First-principles data

Task: estimate the r2SCAN+rVV10 result for In₂Ba₄Te₂Se₅ in P4/mbm, No. 127.
Answer: Ba root mean square displacement (1D RMSD) at 298 K 0.115 Å, In root mean square displacement (1D RMSD) at 298 K 0.113 Å, Te root mean square displacement (1D RMSD) at 298 K 0.121 Å and Se root mean square displacement (1D RMSD) at 298 K 0.116 Å

Task: estimate the r2SCAN result for SrAg2Si2 in I4/mmm.
Answer: Sr root mean square displacement (1D RMSD) at 298 K 0.087 Å, Ag root mean square displacement (1D RMSD) at 298 K 0.101 Å and Si root mean square displacement (1D RMSD) at 298 K 0.087 Å

Task: estimate the r2SCAN result for CdGaAsS in R3m.
Answer: Cd root mean square displacement (1D RMSD) at 298 K 0.122 Å, Ga root mean square displacement (1D RMSD) at 298 K 0.098 Å, As root mean square displacement (1D RMSD) at 298 K 0.093 Å and S root mean square displacement (1D RMSD) at 298 K 0.105 Å

Q: What does r2SCAN give for RuGaF₆ in R3̄, No. 148?
A: The Ga root mean square displacement (1D RMSD) at 298 K is 0.076 Å, the Ru root mean square displacement (1D RMSD) at 298 K is 0.070 Å and the F root mean square displacement (1D RMSD) at 298 K is 0.102 Å.

Q: What does r2SCAN+U give for BiFeO₃ (bismuth ferrite) in C2/c, No. 15?
A: The Bi root mean square displacement (1D RMSD) at 298 K is 0.084 Å, the Fe root mean square displacement (1D RMSD) at 298 K is 0.071 Å and the O root mean square displacement (1D RMSD) at 298 K is 0.096 Å.

Q: What does r2SCAN+U give for SnSc₂MnO₆ in R3, No. 146?
A: The Mn root mean square displacement (1D RMSD) at 298 K is 0.078 Å, the Sc root mean square displacement (1D RMSD) at 298 K is 0.066 Å, the Sn root mean square displacement (1D RMSD) at 298 K is 0.059 Å and the O root mean square displacement (1D RMSD) at 298 K is 0.075 Å.

Task: estimate the r2SCAN result for MgK₂H₄ in I4/mmm, No. 139.
Answer: K root mean square displacement (1D RMSD) at 298 K 0.129 Å, Mg root mean square displacement (1D RMSD) at 298 K 0.105 Å and H root mean square displacement (1D RMSD) at 298 K 0.172 Å

Task: estimate the r2SCAN result for Na2PtTeO6 in P-31c.
Answer: Na root mean square displacement (1D RMSD) at 298 K 0.104 Å, Pt root mean square displacement (1D RMSD) at 298 K 0.064 Å, Te root mean square displacement (1D RMSD) at 298 K 0.066 Å and O root mean square displacement (1D RMSD) at 298 K 0.086 Å